Calculated properties

rhombohedral Sr₂In₁₇ (R3̄m); r2SCAN; interband ε2 (3 eV) 7.7; interband ε2 (5 eV) 2.3
Sr3Pd2Sb4 (C2/m); r²SCAN+rVV10; interband ε2 (3 eV) 11; interband ε2 (5 eV) 6.7
orthorhombic La₂Ga₃Ge (Fmmm); r2SCAN; interband ε2 (3 eV) 17; interband ε2 (5 eV) 8.4
monoclinic Sr₂AuGa₂ (C2/m); r2SCAN; interband ε2 (3 eV) 3.8; interband ε2 (5 eV) 5.4
SrIr4Bi12 (Im-3); r²SCAN+rVV10; interband ε2 (0.5 eV) 39; interband ε2 (0.75 eV) 17; interband ε2 (1 eV) 23; interband ε2 (1.25 eV) 28; interband ε2 (1.5 eV) 37; interband ε2 (2 eV) 33
tetragonal GdCr₂Si₂ (I4/mmm); r2SCAN; interband ε2 (3 eV) 17; interband ε2 (5 eV) 7.6
tetragonal Y₄Rh₃Cu (P4/mmm); r2SCAN; interband ε2 (0.5 eV) 72; interband ε2 (0.75 eV) 45; interband ε2 (1 eV) 24; interband ε2 (1.25 eV) 18; interband ε2 (1.5 eV) 14; interband ε2 (2 eV) 8.9
Sr2Pt4In3Sb (P-4m2); r2SCAN; interband ε2 (3 eV) 6.2; interband ε2 (5 eV) 6.1
hexagonal ScNi₃CuB (P6/mmm); r2SCAN; interband ε2 (3 eV) 13; interband ε2 (5 eV) 7.6
CeIrGeH (P-6m2); r2SCAN; interband ε2 (3 eV) 8.2; interband ε2 (5 eV) 8.2
orthorhombic SrInGa₂ (Pnma); r2SCAN; interband ε2 (0.5 eV) 26; interband ε2 (0.75 eV) 31; interband ε2 (1 eV) 26; interband ε2 (1.25 eV) 25; interband ε2 (1.5 eV) 27; interband ε2 (2 eV) 28
monoclinic Sr₂PdSi₂ (C2/m); r2SCAN; interband ε2 (0.5 eV) 55; interband ε2 (0.75 eV) 15; interband ε2 (1 eV) 14; interband ε2 (1.25 eV) 13; interband ε2 (1.5 eV) 14; interband ε2 (2 eV) 11
rhombohedral YScSe₂ (R3m); r2SCAN; interband ε2 (0.5 eV) 52; interband ε2 (0.75 eV) 53; interband ε2 (1 eV) 33; interband ε2 (1.25 eV) 31; interband ε2 (1.5 eV) 21; interband ε2 (2 eV) 6.1
MgCd (Pmma); r2SCAN; interband ε2 (3 eV) 5.7; interband ε2 (5 eV) 0.84
orthorhombic Ni₅GaAl₂ (Cmmm); r2SCAN; interband ε2 (0.5 eV) 29; interband ε2 (0.75 eV) 57; interband ε2 (1 eV) 46; interband ε2 (1.25 eV) 44; interband ε2 (1.5 eV) 34; interband ε2 (2 eV) 17
tetragonal TiCo₂Pt (P4/mmm); r2SCAN; interband ε2 (0.5 eV) 28; interband ε2 (0.75 eV) 17; interband ε2 (1 eV) 14; interband ε2 (1.25 eV) 21; interband ε2 (1.5 eV) 33; interband ε2 (2 eV) 56